Calculated properties

## ditellurium pentoxide (Te₂O₅) (space group P2₁, monoclinic), temperature: 300
HSE06 hybrid DFT results
component of the lattice thermal conductivity tensor along c at room temperature (DFT-HSE06, BTE): 2.97 W/(m K)

## YCuO₃ (space group Pnma, orthorhombic), temperature: 300
HSE06 hybrid DFT results
component of the lattice thermal conductivity tensor along c at room temperature (DFT-HSE06, BTE): 7.60 W/(m K)